At the SCAN level, L12 Pt3Ag [Pm-3m] shows a DOS within ~0.2 eV of E_F of 0.745 states/eV per atom.
According to SCAN+rVV10, ZrTaNbSi6 [No. 3] has a DOS within ~0.2 eV of E_F of 0.211 states/eV per atom.
According to DFT (PBEsol), Fe2Pt2Ni3 [No. 65] (-0.5% axial strain in the [100] direction) has a DOS within ~0.2 eV of E_F of 1.147 states/eV per atom, a spin polarization near the Fermi level of -50.65 %, a largest local spin magnetic moment μ_spin of 2.612 Bohr magnetons, a strain energy E_s of 0.325 meV atom⁻¹ and an applied uniaxial stress (σ > 0 for tension) of -1.159 GPa.
According to r²SCAN-L, lanthanum carbide [No. 225] (at the lattice parameters of LaN2) has a DOS within ~0.2 eV of E_F of 0.889 states/eV per atom and an average electron speed at the Fermi level of 5.081 10⁵ m/s.